vdW-DF2 run on MgNa2SiTe4 (I-42m, no. 121) finished: volume of the conventional unit cell (Z = 2) = 525.1 Å³, volume per atom = 32.82 Å³
r2SCAN run on Fe7Mn (Pmmm, no. 47) finished: unit cell volume (8 atoms) = 97.04 Å³
PBE run on Cd2SSe (P3m1) finished: cell volume V = 110.8 Å³, number of atoms in the cell = 4, volume per atom = 27.69 Å³
PBEsol run on CNRuW (Pmm2, no. 25) finished: unit cell volume (Z = 1) = 39.80 Å³
MACE-MPA-0 (machine-learned potential) run on MgO3Zn2 (P-3m1, no. 164) finished: cell volume (Z = 1) = 60.02 Å³
r2SCAN run on GePr2Rh3 (R-3m, no. 166) finished: cell volume V (hexagonal axes) = 337.9 Å³, number of formula units Z = 3
r2SCAN run on Mo4Si (R-3c, no. 167) finished: unit cell volume (hexagonal axes) = 1783 Å³, number of formula units Z = 24
PBEsol run on GeHfO8Sn2 (Immm, no. 71) finished: cell volume (24 atoms) = 278.6 Å³, volume per atom = 11.61 Å³
r2SCAN run on Ca3Au6Ga5 (Immm) finished: unit-cell volume = 548.5 Å³, number of atoms in the cell = 28
r2SCAN run on MgNTi3 (Pm-3m, no. 221) finished: volume of the unit cell (Z = 1) = 72.95 Å³
optB88-vdW run on AuCu2Zn (P4/mmm, no. 123) finished: volume of the unit cell (4 atoms) = 55.69 Å³, volume per atom = 13.92 Å³
MACE-MPA-0+D3(BJ) (machine-learned potential) run on Li2NbO6Sb (R-3, no. 148) finished: unit cell volume (hexagonal axes) = 321.6 Å³, number of formula units Z = 3
PBE+U run on rutile NbO2 (P42/mnm, no. 136) finished: cell volume V (Z = 2) = 73.54 Å³
r2SCAN run on SeZr3 (I-4, no. 82) finished: unit cell volume = 664.6 Å³, number of atoms in the cell = 32, volume per atom = 20.77 Å³
N12 run on Ga5N2P2Sb (R3m, no. 160) finished: volume of the conventional unit cell (hexagonal axes, 30 atoms) = 531.0 Å³, volume per atom = 17.70 Å³
CHGNet 0.3.0 (machine-learned potential) run on antifluorite Rb2Se (Fm-3m, no. 225) finished: cell volume V (Z = 4) = 532.3 Å³, volume per atom = 44.36 Å³
TM run on CrMo2WZr2 (C2/m, no. 12) finished: unit cell volume (12 atoms) = 208.5 Å³, volume per atom = 17.37 Å³
AM05 run on TeV (Cmcm, no. 63) finished: cell volume (8 atoms) = 169.5 Å³
r2SCAN run on I6KRb2Tl3 (C2/m, no. 12) finished: cell volume = 1112 Å³, number of atoms in the cell = 24, volume per atom = 46.35 Å³
PET-OMat-S (machine-learned potential) run on FeNi4Rh (Amm2, no. 38) finished: conventional cell volume = 138.8 Å³, number of formula units Z = 2
r2SCAN+U run on K2PuBr6 (C2/m) finished: unit cell volume (Z = 2) = 648.0 Å³
r2SCAN run on H6MgNaRh (F-43m, no. 216) finished: conventional cell volume (36 atoms) = 313.9 Å³, volume per atom = 8.720 Å³
r2SCAN run on Ba2EuS6 (C2, no. 5) finished: volume of the conventional unit cell (Z = 2) = 466.7 Å³
r2SCAN run on Pd2AlGa (P4/mmm) finished: unit cell volume = 57.29 Å³, number of atoms in the cell = 4
HSE06 run on F6HgRb2Zn (Fm-3m, no. 225) finished: unit cell volume = 659.1 Å³, number of atoms in the cell = 40, volume per atom = 16.48 Å³
SevenNet-l3i5 (machine-learned potential) run on La2Mo2C3 (C2/m) finished: volume of the unit cell = 242.9 Å³, number of formula units Z = 2, volume per atom = 17.35 Å³
r2SCAN run on B32Lu5Re2Th3V5W (Pm, no. 6) finished: unit cell volume = 496.3 Å³, number of formula units Z = 1
PBEsol run on GaAl3As3Sb (R3m) finished: volume of the conventional unit cell (hexagonal axes) = 582.9 Å³, number of atoms in the cell = 24
rev-vdW-DF2 run on HfSe4W (P1, no. 1) finished: cell volume V (Z = 1) = 133.1 Å³, volume per atom = 22.18 Å³
r2SCAN run on chalcopyrite BCuS2 finished: unit cell volume = 225.0 Å³, number of atoms in the cell = 16
PET-OMat-S (machine-learned potential) run on Ru3Ta (R-3m, no. 166) finished: unit cell volume (hexagonal axes) = 532.8 Å³, number of formula units Z = 9
r2SCAN run on B6MgSc2 (P6/mmm, no. 191) finished: unit cell volume (Z = 1) = 89.00 Å³